Calculated properties

crystal & space group & method & result \\
\hline
SrNi3Ga2 & P6/mmm & DFT (r2SCAN) & elastic constant C$_{11}$ 170 GPa; elastic constant C$_{12}$ 61.3 GPa; elastic constant C$_{13}$ 79.9 GPa; elastic constant C$_{33}$ 228 GPa; elastic constant C$_{44}$ 64.1 GPa \\
Ba$_{2}$GdInSe$_{5}$ & #36 & r²SCAN+rVV10 & elastic constant C$_{44}$ 19.9 GPa; elastic constant C$_{55}$ 33.9 GPa; elastic constant C$_{66}$ 25.3 GPa \\